compound & functional & unit cell volume [Å³] & number of atoms in the cell \\
\hline
B2 MgY & r2SCAN & 55.51 & 2 \\